Computed values

- Rb2CuTaSe4 (space group Fddd), Ta vacancy: r2SCAN+rVV10 with HSE06 band edges (remark: further charges may be stable) E(+1/0) - E_VBM 1.04 eV, E_CBM - E(+1/0) 1.87 eV, E(0/-1) - E_VBM 1.61 eV, E_CBM - E(0/-1) 1.29 eV, E(-1/-2) - E_VBM 2.67 eV, E_CBM - E(-1/-2) 0.23 eV